Simulation summary

DFT-r2SCAN predicts that Na3Gd(BO3)2 [P21/c] has a one-dimensional rms displacement of Na atoms at 298 K of 0.125 angstrom, a one-dimensional rms displacement of Gd atoms at 298 K of 0.074 angstrom, a one-dimensional rms displacement of B atoms at 298 K of 0.088 angstrom and a one-dimensional rms displacement of O atoms at 298 K of 0.110 angstrom.
DFT-r2SCAN gives the erbium copper germanide ErCu2Ge2 [I4/mmm] a one-dimensional rms displacement of Er atoms at 298 K of 0.082 angstrom, a one-dimensional rms displacement of Cu atoms at 298 K of 0.097 angstrom and a one-dimensional rms displacement of Ge atoms at 298 K of 0.083 angstrom.
DFT-r2SCAN predicts that the holmium nickel phosphide HoNi4P2 [P4_2/mnm] has a one-dimensional rms displacement of Ho atoms at 298 K of 0.063 angstrom, a one-dimensional rms displacement of Ni atoms at 298 K of 0.073 angstrom and a one-dimensional rms displacement of P atoms at 298 K of 0.066 angstrom.
DFT-r2SCAN predicts that O12Sc6Se [R-3] has a one-dimensional rms displacement of Sc atoms at 298 K of 0.065 angstrom, a one-dimensional rms displacement of Se atoms at 298 K of 0.051 angstrom and a one-dimensional rms displacement of O atoms at 298 K of 0.072 angstrom.
r2SCAN+U+rVV10 gives the cesium chromium bromide Cs3Cr2Br9 [P6_3/mmc] a one-dimensional rms displacement of Cs atoms at 298 K of 0.161 angstrom, a one-dimensional rms displacement of Cr atoms at 298 K of 0.125 angstrom and a one-dimensional rms displacement of Br atoms at 298 K of 0.148 angstrom.
r2SCAN+U predicts that chromium niobate (CrNbO4) [I4_1md] has a one-dimensional rms displacement of Cr atoms at 298 K of 0.058 angstrom, a one-dimensional rms displacement of Nb atoms at 298 K of 0.068 angstrom and a one-dimensional rms displacement of O atoms at 298 K of 0.072 angstrom.
r2SCAN+rVV10 predicts that the bismuth telluride Bi2Te [P-3m1] has a one-dimensional rms displacement of Bi atoms at 298 K of 0.126 angstrom and a one-dimensional rms displacement of Te atoms at 298 K of 0.118 angstrom.
DFT-r2SCAN predicts that RuP3 [P-1] has a one-dimensional rms displacement of Ru atoms at 298 K of 0.048 angstrom and a one-dimensional rms displacement of P atoms at 298 K of 0.059 angstrom.
DFT-r2SCAN gives the lanthanum iridium oxide LaIrO3 [Pnma] a one-dimensional rms displacement of La atoms at 298 K of 0.075 angstrom, a one-dimensional rms displacement of Ir atoms at 298 K of 0.058 angstrom and a one-dimensional rms displacement of O atoms at 298 K of 0.084 angstrom.
r2SCAN+rVV10 gives BiFO2Zn [P4mm] a one-dimensional rms displacement of Bi atoms at 298 K of 0.087 angstrom, a one-dimensional rms displacement of Zn atoms at 298 K of 0.089 angstrom, a one-dimensional rms displacement of O atoms at 298 K of 0.096 angstrom and a one-dimensional rms displacement of F atoms at 298 K of 0.148 angstrom.
DFT-r2SCAN gives spinel magnesium thioaluminate a one-dimensional rms displacement of Mg atoms at 298 K of 0.090 angstrom, a one-dimensional rms displacement of Al atoms at 298 K of 0.088 angstrom and a one-dimensional rms displacement of S atoms at 298 K of 0.082 angstrom.
DFT-r2SCAN predicts that barium selenite (BaSeO3) [P2_1/m] has a one-dimensional rms displacement of Ba atoms at 298 K of 0.099 angstrom, a one-dimensional rms displacement of Se atoms at 298 K of 0.096 angstrom and a one-dimensional rms displacement of O atoms at 298 K of 0.123 angstrom.
DFT-r2SCAN gives PrCd [Pm-3m] a one-dimensional rms displacement of Pr atoms at 298 K of 0.120 angstrom and a one-dimensional rms displacement of Cd atoms at 298 K of 0.143 angstrom.
r2SCAN+rVV10 gives Ba6S2Se3Te [C2/m] a one-dimensional rms displacement of Ba atoms at 298 K of 0.105 angstrom, a one-dimensional rms displacement of Te atoms at 298 K of 0.102 angstrom, a one-dimensional rms displacement of Se atoms at 298 K of 0.107 angstrom and a one-dimensional rms displacement of S atoms at 298 K of 0.111 angstrom.
DFT-r2SCAN predicts that the Fe-Ir compound FeIr2 [Cmcm] has a one-dimensional rms displacement of Fe atoms at 298 K of 0.064 angstrom and a one-dimensional rms displacement of Ir atoms at 298 K of 0.056 angstrom.
DFT-r2SCAN predicts that ThOs4As12 [Im-3] has a one-dimensional rms displacement of Th atoms at 298 K of 0.115 angstrom, a one-dimensional rms displacement of Os atoms at 298 K of 0.050 angstrom and a one-dimensional rms displacement of As atoms at 298 K of 0.061 angstrom.